DFT results

Within DFT (r2SCAN), Ca2HfZrO6 (P21/c) is found to have a volume of the unit cell (20 atoms) of 255.6 Å³ and a volume per atom of 12.78 Å³.

Within DFT-PBEsol, Sr2HgO3 (R-3m) is found to have a unit cell volume (hexagonal axes, Z = 3) of 334.8 Å³.

Within DFT (r2SCAN), PbTiAs2O8 (C2/m) is found to have a cell volume of 337.2 Å³ and a number of atoms in the cell of 24.

Within PET-OMat-S (machine-learned potential), stannite-type copper cadmium tin sulfide is found to have a cell volume of 347.4 Å³ and a number of formula units Z of 2.

CsPd4P2 (Cmmm) was studied in DFT-PBE, where its cell volume equals 311.1 Å³, its number of atoms in the cell equals 14 and its volume per atom equals 22.22 Å³.

Within DFT-PBEsol, Ge2Si (P3m1) is found to have a volume of the unit cell (Z = 2) of 131.6 Å³ and a volume per atom of 21.93 Å³.

Within r2SCAN+rVV10, Ba2ScO3I (P4/nmm) is found to have a volume of the conventional unit cell (Z = 2) of 297.6 Å³.

Within DFT-PBEsol, Al8N3As4Sb (P3m1) is found to have a unit-cell volume of 293.2 Å³ and a number of atoms in the cell of 16.

Within hybrid DFT (HSE06), RuCoPt2Al6 (P3m1) is found to have a unit cell volume of 150.4 Å³, a number of atoms in the cell of 10 and a volume per atom of 15.04 Å³.

Mn2Pt3 (I4/mmm) was studied in DFT (LDA) (remark: not the ground state; doubtful: it relaxed to a cell whose proportions differ from the given one's by over 8%), where its volume of the conventional unit cell equals 132.1 Å³ and its number of atoms in the cell equals 10.

Within DFT-PBE, B2 ScCd is found to have a volume of the unit cell of 44.54 Å³ and a number of formula units Z of 1.

Within PET-OMat-S (machine-learned potential), NaHg2GaS4 (P1) is found to have a conventional cell volume (16 atoms) of 409.0 Å³.

Within DFT-PBE, ilmenite-type MgMnO3 (remark: not the ground state) is found to have a cell volume V (hexagonal axes, 30 atoms) of 297.5 Å³ and a volume per atom of 9.916 Å³.

Within DFT (LDA), GaAlAsP (Pmc21) is found to have a volume of the conventional unit cell of 169.4 Å³ and a number of formula units Z of 2.

Ta3W2Ru5 (P4/mmm) was studied in DFT (LDA), where its volume of the conventional unit cell (10 atoms) equals 148.8 Å³.

Within r2SCAN+rVV10, K4HfTe4 (P42/nmc) is found to have a cell volume V of 739.3 Å³, a number of atoms in the cell of 18 and a volume per atom of 41.07 Å³.

Within PBE+D3(BJ), titanium trisulfide (P21/m) is found to have a conventional cell volume of 142.1 Å³ and a number of atoms in the cell of 8.

MgW2MoN6 (P1) was studied in DFT (r2SCAN), where its volume of the conventional unit cell equals 111.5 Å³ and its number of formula units Z equals 1.

ScHfMnBe (F-43m) was studied in DFT (r2SCAN), where its conventional cell volume (Z = 4) equals 273.4 Å³.

Within PET-OMat-S (machine-learned potential), CuAu-ordered GaAlAs2 (P-4m2) is found to have a unit cell volume of 94.71 Å³ and a number of formula units Z of 1.

Within DFT-PBEsol, CdHgMn2S4 (P3m1) (remark: not the ground state) is found to have a cell volume of 184.4 Å³ and a number of formula units Z of 1.

TlCu7Sb8F48 (Fm-3m) was studied in DFT (r2SCAN), where its unit cell volume (256 atoms) equals 4447 Å³.

Within rVV10, AuS2I (C2221) is found to have a conventional cell volume (16 atoms) of 470.4 Å³ and a volume per atom of 29.40 Å³.

SiGeC4N8 (P-43m) was studied in hybrid DFT (HSE06), where its cell volume V equals 306.1 Å³ and its number of atoms in the cell equals 14.